Computed values

Formula  Symmetry  Case  Theory  Quadrupolar splitting for Au [mm/s]
SrAg<sub>4</sub>Au  F-43m  197Au Mössbauer spectroscopy  r²SCAN  0.00
MgPdAuSn  F-43m  197Au Mössbauer spectroscopy  r²SCAN  0.00